ordered SrZn2Sn1.5Ge0.5 (space group P-4m2, No. 115)
functional: DFT-r2SCAN
absorption cross section per unit volume of a small sphere in water from 400 to 700 nm: 11 μm²/μm³
absorption cross section per unit volume of a small sphere in water from 700 to 1350 nm: 6.3 μm²/μm³

Al3PdCa3Si2 (space group P-62m, No. 189)
functional: DFT-r2SCAN
absorption cross section per unit volume of a small sphere in water from 400 to 700 nm: 15 μm²/μm³
absorption cross section per unit volume of a small sphere in water from 700 to 1350 nm: 4.7 μm²/μm³

Au2Ag (space group Immm, No. 71)
functional: DFT-r2SCAN
absorption cross section per unit volume of a small sphere in water from 400 to 700 nm: 36 μm²/μm³
absorption cross section per unit volume of a small sphere in water from 700 to 1350 nm: 0.96 μm²/μm³

In4Au4Sr (space group P42/nmc, No. 137)
functional: DFT-r2SCAN
absorption cross section per unit volume of a small sphere in water from 400 to 700 nm: 16 μm²/μm³
absorption cross section per unit volume of a small sphere in water from 700 to 1350 nm: 3.6 μm²/μm³